Formula; Space group; Case; Functional; Remark; Result
GaLaBa; P4/nmm; -; r2SCAN+rVV10; -; "exfoliation energy 44.7 meV/Å²; exfoliation energy 122 meV/atom; layer states at Fermi level 0.81 per eV per atom; layer work function 2.73 eV; layer net moment 0.36 μB per formula unit"
Ta3W2Pd; P4/mmm; -; r²SCAN; -; "mean Bader charge (Ta) 0.87 e; mean Bader charge (W) -0.71 e; mean Bader charge (Pd) -1.17 e"
Ta2CSe2; R-3m; -; vdW-DF3-opt2; -; formation energy -0.84 eV/atom
Bi2ErO4Cl; P4/mmm; T = 600 K; r²SCAN; -; "lattice thermal conductivity 3.2 W/(m K); isotopically pure lattice thermal conductivity 3.2 W/(m K); lattice thermal conductivity in 100 nm grains 2.7 W/(m K); lattice thermal diffusivity 1.3 mm²/s; isochoric heat capacity 2.40 MJ/(m³ K); heat capacity weighted anharmonic linewidth percent of frequency 6.5"
U2(C2O4)F6·2H2O; C2/c; -; r2SCAN+U; -; "energy above hull 4 meV/atom; density 5.25 g/cm³"
ScCu2NaF8; C2/m; -; r2SCAN+U; -; formation energy -2.87 eV/atom
BaCdSn2F8; P2/m; -; r2SCAN+rVV10; -; "hole density of states mass 4.7 m_e; effective density of valence states at 300 K 2.5e+20 per cm³; distance to the next valence band 1.10 eV"
a-Si0.5B0.25K0.25Ox; -; -; r2SCAN with HSE06's shift; a learned potential made the glass; "computed Tauc gap 6.72 eV; refractive index at 633 nm 1.478"